DFT results

formula & space group & functional & remark & total spin moment [μB/formula unit] \\
\hline
O2SZn3 & P21, no. 4 & r²SCAN+rVV10 & - & 0.00 \\
K2Ge(OH)6 & R-3 & r²SCAN+rVV10 & - & 0.00 \\
MnSn2Te4 & C2/m, no. 12 & DFT-r2SCAN & other calculations of this phase find no net moment & 4.00 \\
YCoGaGe2 & I4mm & DFT-r2SCAN & - & 0.00 \\
IrRhSn & Pnma, no. 62 & DFT-r2SCAN & the magnetic order is undecided & 0.10 \\
Se2V & P63mc, no. 186 & rVV10 & another spin order may be lower & 0.75 \\
Co2Fe9Mn & P4/mmm, no. 123 & DFT-HSE06 & another spin order may be lower & 33.70 \\
IrLaNiO6 & P1, no. 1 & DFT-r2SCAN & the magnetic order is undecided & 0.00 \\
As2Fe2H2O10Zn & P21/c, no. 14 & r²SCAN+U & - & 0.00 \\
CO3Pb & R3m, no. 160 & DFT-PBEsol & - & 0.00 \\
CdNi & Cmcm, no. 63 & DFT-r2SCAN & - & 0.00 \\
Cs3Y2I9 & P63/mmc & DFT-r2SCAN & - & 0.00 \\